[r2SCAN+rVV10] triclinic C4H6FKN2O6S (P-1): mean K Bader volume = 19.4 Å^3, mean C Bader volume = 5.4 Å^3, mean O Bader volume = 17.3 Å^3, mean N Bader volume = 12.5 Å^3, mean H Bader volume = 3.3 Å^3, mean S Bader volume = 5.1 Å^3
[DFT-r2SCAN] monoclinic La2AuAl2 (C2/m): worst-axis ρ0λ = 31.5 ×10⁻¹⁶ Ω m²